DFT results

compound, symmetry, method, result
hexagonal Nb2RuBa2KO9, "P63/mmc, hexagonal", r²SCAN, shear modulus G 93 GPa; Young's modulus 235 GPa
monoclinic PtBiO3, "P21/m, monoclinic", r²SCAN, shear modulus G 59.5 GPa; Young's modulus 158 GPa; negative ratio of transverse to axial strain 0.33; D_calc 11.4 g/cm3; hydrostatic bulk modulus 148 GPa; universal anisotropy index A^U 0.64